HSEsol predicts that LiCd15Ge15BiAs32 [P-4] has a cell volume of 1587 Å³, a number of formula units Z of 1 and a volume per atom of 24.79 Å³. r²SCAN+rVV10 gives HfPdTe4 [P2/m] a cell volume of 170.6 Å³ and a number of formula units Z of 1. DFT (r2SCAN) predicts that Hf3Mo2Zn [Cmmm] has a cell volume (Z = 2) of 217.2 Å³. DFT (r2SCAN) gives LaFeN2 [P3121] a cell volume (Z = 3) of 177.1 Å³. r²SCAN+SOC gives Sr6SeSTe4 [C2/m] a cell volume (24 atoms) of 832.5 Å³. EAM (force field) predicts that NiAl3 [R-3m] has a cell volume (hexagonal axes) of 169.9 Å³ and a number of atoms in the cell of 12. r²SCAN+D3(BJ) gives W2Se3S [Cm] a cell volume of 239.4 Å³ and a number of formula units Z of 2. GFN1-xTB (tight binding) predicts that SiGe2 [C2221] has a cell volume of 519.3 Å³ and a number of formula units Z of 8. DFT (LDA) gives ZnAl [Cmmm] a cell volume of 61.50 Å³ and a number of formula units Z of 2. PET-OMat-S+D3(BJ) (machine-learned potential) gives LaLuO3 [P3m1] a cell volume of 71.74 Å³ and a number of formula units Z of 1. DFT (r2SCAN) predicts that NbAl3 [Pm-3m] has a cell volume of 62.56 Å³ and a number of formula units Z of 1. HISS gives HfZrIn [I4mm] a cell volume of 134.6 Å³ and a number of formula units Z of 2. DFT-PBE gives Ni4AlB4 [Immm] a cell volume of 158.6 Å³ and a number of atoms in the cell of 18. hybrid DFT (HSE06) gives Sn2Si5Ge [Pm] a cell volume of 189.5 Å³ and a number of formula units Z of 1. DFT-PBEsol predicts that CuBSe2 [Pna21] has a cell volume (16 atoms) of 266.3 Å³ and a volume per atom of 16.64 Å³. r²SCAN+D4 predicts that SO2 [Aea2] has a cell volume (12 atoms) of 203.2 Å³.